First-principles data

BaCaMo2O8 (I-4) | PET-OMat-S (machine-learned potential) | unit cell volume 371.2 Å³ | number of formula units Z 2 | volume per atom 15.47 Å³
Hf3Pd3Cu2AuIn3 (Imm2) | HSE06 | unit cell volume (Z = 2) 419.3 Å³ | volume per atom 17.47 Å³
BiSb3Sc4Te4 (I4mm, no. 107) | PET-OMat-S (machine-learned potential) | unit cell volume (Z = 2) 654.7 Å³
B3FN2O (P212121, no. 19) | r²SCAN+rVV10 | unit cell volume (28 atoms) 286.7 Å³
CdIn2Te4 (R-3m) | r²SCAN+rVV10 | unit cell volume (hexagonal axes, 21 atoms) 627.5 Å³ | volume per atom 29.88 Å³
B2 CuSc (Pm-3m, no. 221) | r2SCAN | unit cell volume 33.90 Å³ | number of atoms in the cell 2 | volume per atom 16.95 Å³
HPd2Th (I4/mmm, no. 139) | r²SCAN+rVV10 | unit cell volume 252.5 Å³ | number of atoms in the cell 16
beta-cristobalite O2Si (I-42d, no. 122) | rigid-ion Morse (force field) (remark: doubtful) | unit cell volume 204.2 Å³ | number of formula units Z 4 | volume per atom 17.01 Å³
O2PbZn (P4mm, no. 99) | LDA | unit cell volume (12 atoms) 198.2 Å³ | volume per atom 16.52 Å³
IrMgRuSn (Imm2, no. 44) | r2SCAN | unit cell volume (Z = 2) 124.3 Å³
Fe5Pd (Cmmm) | r2SCAN | unit cell volume 149.9 Å³ | number of atoms in the cell 12
AgLiNaSn (F-43m, no. 216) | r2SCAN | unit cell volume 315.8 Å³ | number of formula units Z 4
Co5Cr2Ge5 (Cmcm, no. 63) | PBE | unit cell volume 625.9 Å³ | number of atoms in the cell 48
As3CuSn2 (Cc, no. 9) | r2SCAN | unit cell volume (24 atoms) 613.7 Å³
AgGe3Sr (I4mm, no. 107) | PET-OMat-S (machine-learned potential) | unit cell volume (Z = 2) 227.5 Å³
Cu | PBE | unit cell volume (4 atoms) 47.34 Å³ | volume per atom 11.83 Å³
GaHfZn2 (P4/mmm, no. 123) | r2SCAN | unit cell volume 63.98 Å³ | number of formula units Z 1
B10Hf7N2 (P-6m2, no. 187) | r2SCAN | unit cell volume (19 atoms) 195.1 Å³
KCO2H (Cmcm, no. 63) | PBEsol | unit cell volume (20 atoms) 274.6 Å³
δ-Al3Ni2 | GAM | unit cell volume (Z = 1) 68.66 Å³
Ba2FeMoO6 (R-3m, no. 166) | r2SCAN | unit cell volume (hexagonal axes) 821.4 Å³ | number of atoms in the cell 60
Al8Ni3Pt (Pm-3m, no. 221) | SevenNet-0 (machine-learned potential) | unit cell volume 186.8 Å³ | number of atoms in the cell 12 | volume per atom 15.57 Å³
CInNbV (P-3m1, no. 164) | r2SCAN | unit cell volume (Z = 2) 117.1 Å³
LaSSeY (R3m, no. 160) | LDA | unit cell volume (hexagonal axes) 277.7 Å³ | number of formula units Z 3